First-principles data

[r2SCAN] RbFeH₄ (C2/m): net spin moment = 0.00 Bohr magnetons per atom
[r²SCAN+rVV10] C18H20Li2O12 (P-1): distance to the convex hull = 157 meV per atom, cohesive energy per atom = 4.93 eV per atom, mass per unit volume = 1.60 g/cm3
[r²SCAN+rVV10 with HSE06 band edges] cubic BaSe(100) covered by cubic Pd(111) (remark: this method failed a lab check: a barrier's change between two metals on one substrate): n-SBH = 1.02 eV, p-SBH = 1.64 eV
[r2SCAN] Ti₄CON₂ (P2/m): Fermi-level DOS projected onto Ti 3d orbitals (per eV per Ti atom) = 0.65, Fermi-level DOS projected onto C 2p orbitals (per eV per C atom) = 0.088, Fermi-level DOS projected onto O 2p orbitals (per eV per O atom) = 0.077, Fermi-level DOS projected onto N 2p orbitals (per eV per N atom) = 0.075